Calculated properties

We ran r2SCAN+rVV10 on Na₂SrZnSb₂ [Pmc2₁] and found that its unit cell volume is 330.1 Å³ and its number of atoms in the cell is 12.

We ran r2SCAN+rVV10 on IrTe6F3 [R-3c] and found that its volume of the conventional unit cell (hexagonal axes, 60 atoms) is 1586 Å³ and its volume per atom is 26.44 Å³.

When SnSO₅ [C2/c] is calculated with MACE-MPA-0 (machine-learned potential), the unit cell volume (28 atoms) is 389.3 Å³ and the volume per atom is 13.90 Å³.

When Pb₂ZrSnO₆ [P4mm] is calculated with MACE-MPA-0 (machine-learned potential), the cell volume (Z = 1) is 147.1 Å³.

We ran GGA-PBE on CdZnSSe [Pmm2] and found that its unit cell volume (4 atoms) is 98.74 Å³ and its volume per atom is 24.69 Å³.

We ran r²SCAN on K₂NaFeO₃ [P1̄] and found that its cell volume is 222.7 Å³ and its number of atoms in the cell is 14.

We ran r²SCAN on V₆Rh₂₈Cd₇Zn₁₈Si [Cm] and found that its unit-cell volume (Z = 2) is 1706 Å³ and its volume per atom is 14.22 Å³.

When HgPb₂ICl₃ [Cm] is calculated with vdW-DF2, the cell volume (14 atoms) is 548.7 Å³.

When ScInAl2N4 [P3m1] is calculated with GGA-PBEsol, the cell volume V is 100.9 Å³ and the number of formula units Z is 1.

We ran r2SCAN+rVV10 on La₃SbTe₂ [P3̄m1] and found that its unit cell volume (Z = 1) is 204.5 Å³.

We ran r²SCAN on Pb₃SO₄I₂ [Amm2] and found that its cell volume (Z = 2) is 436.1 Å³.

When CaLa2IrO6 [R-3] is calculated with MACE-MPA-0 (machine-learned potential), the unit-cell volume (hexagonal axes) is 422.8 Å³ and the number of atoms in the cell is 30.

We ran Stillinger-Weber (force field) on Cd₃Zn₃S₅Se [P3m1] and found that its conventional cell volume is 272.2 Å³, its number of atoms in the cell is 12 and its volume per atom is 22.68 Å³.

When Sc₂HfZr₄Ti [P4/mmm] is calculated with r²SCAN, the volume of the unit cell is 181.6 Å³ and the number of formula units Z is 1.

We ran TPSS on Fe₂NiGa [F4̄3m] and found that its volume of the unit cell (16 atoms) is 184.8 Å³.

When TaVCdBr₆ [Cm] is calculated with r2SCAN+D3(BJ), the conventional cell volume is 456.4 Å³, the number of atoms in the cell is 18 and the volume per atom is 25.36 Å³.